Simulation summary

When K3Na3CuBr8 (space group C2/m) is calculated with r2SCAN+U+rVV10, the hull distance is 45 meV per atom and the density is 3.22 g cm⁻³.
We ran HSE06 on BaHfSe3 (space group P-1) and found that its theoretical direct band gap is 0.62 eV, its theoretical band gap including spin-orbit coupling is 0.47 eV and its theoretical SOC-corrected minimum direct gap is 0.47 eV.